cubic Rb6SrCl8 [Fm-3m, No. 225] was studied in r2SCAN+rVV10 shifted to the HSE06 gap, where its direct absorption edge (α = 10 μm⁻¹) equals 7.28 eV, its α_dir(589 nm) equals 0.00 per μm and its η_max of an ideal 0.5 μm thick solar cell (direct transitions only) equals 0.0 %. cubic ZnZrF6 [Fm-3m, No. 225] was studied in r2SCAN shifted to the HSE06 gap, where its direct absorption edge (α = 10 μm⁻¹) equals 9.73 eV, its α_dir(589 nm) equals 0.00 per μm and its η_max of an ideal 0.5 μm thick solar cell (direct transitions only) equals 0.0 %. Sr2RhTaO6 [Fm-3m] was studied in r2SCAN shifted to the HSE06 gap, where its direct absorption edge (α = 10 μm⁻¹) equals 4.83 eV, its α_dir(589 nm) equals 0.00 per μm and its η_max of an ideal 0.5 μm thick solar cell (direct transitions only) equals 0.6 %. Within r2SCAN shifted to the HSE06 gap, cubic Rb2YNpO6 [Fm-3m, No. 225] is found to have a direct absorption edge (α = 10 μm⁻¹) of 3.94 eV, an α_dir(589 nm) of 0.00 per μm and a η_max of an ideal 0.5 μm thick solar cell (direct transitions only) of 0.7 %. cubic Li3AlN2 [Ia-3, No. 206] was studied in r2SCAN shifted to the HSE06 gap, where its direct absorption edge (α = 10 μm⁻¹) equals 5.14 eV, its α_dir(589 nm) equals 0.00 per μm and its η_max of an ideal 0.5 μm thick solar cell (direct transitions only) equals 0.0 %. Within r2SCAN shifted to the HSE06 gap, cubic Pr3Sb5O12 [I-43m, No. 217] is found to have a direct absorption edge (α = 10 μm⁻¹) of 4.30 eV, an α_dir(589 nm) of 0.00 per μm and a η_max of an ideal 0.5 μm thick solar cell (direct transitions only) of 0.0 %. Ba2GdAmO6 [Fm-3m] was studied in r2SCAN shifted to the HSE06 gap, where its direct absorption edge (α = 10 μm⁻¹) equals 4.22 eV, its α_dir(589 nm) equals 0.00 per μm and its η_max of an ideal 0.5 μm thick solar cell (direct transitions only) equals 1.0 %.